First-principles data

Within HSE06, LiFeCl4 (Cmmm) is found to have a unit cell volume (12 atoms) of 272.1 Å³.

N3 Na4 Re1 (Cc) was studied in r2SCAN, where its unit cell volume equals 522.2 Å³ and its number of formula units Z equals 4.

Within r2SCAN, Sc2Tc3Al (P63/mmc) is found to have a unit cell volume of 201.6 Å³ and a number of formula units Z of 2.

Within r2SCAN, Au2 In2 S3 Te1 (C2) is found to have a unit cell volume of 430.7 Å³ and a number of formula units Z of 2.

Hg1 O6 Te1 Zn2 (C2/c) was studied in r2SCAN, where its unit cell volume equals 566.4 Å³ and its number of formula units Z equals 4.

Within r2SCAN, neodymium orthotantalate (I222) is found to have a unit cell volume (60 atoms) of 853.8 Å³.

Fe1 P2 Pt1 Sr1 (I-4m2) was studied in r2SCAN, where its unit cell volume (Z = 2) equals 178.7 Å³.

Al6 Cu1 W1 (P4/mmm) was studied in EAM (force field), where its unit cell volume equals 129.7 Å³ and its number of formula units Z equals 1.

metallic silver was studied in PET-OMat-S (machine-learned potential), where its unit cell volume (4 atoms) equals 71.45 Å³.

Al2 Ti3 Zn1 (P4/mmm) was studied in SevenNet-l3i5 (machine-learned potential), where its unit cell volume (6 atoms) equals 94.84 Å³.

Nb1 Ru1 Ti1 W1 (Pmmm) was studied in rev-vdW-DF2, where its unit cell volume (Z = 1) equals 63.12 Å³.

Within MACE-MPA-0 (machine-learned potential), BaSrPdO2Se (I4/mmm) is found to have a unit cell volume (Z = 4) of 487.1 Å³.

Within MACE-MPA-0 (machine-learned potential), C3 Ta2 W1 (I4/mmm) is found to have a unit cell volume (Z = 2) of 131.3 Å³.

Ac2 Cu1 O6 Sn1 (P2_1/c) was studied in r²SCAN+rVV10, where its unit cell volume (20 atoms) equals 268.4 Å³.

Within r²SCAN+rVV10, Bi2 Cs3 In1 (Ibam) is found to have a unit cell volume of 1158 Å³ and a number of formula units Z of 4.

Within r²SCAN+rVV10, Eu1 Hf1 O3 (Pm-3m) is found to have a unit cell volume (Z = 1) of 68.95 Å³.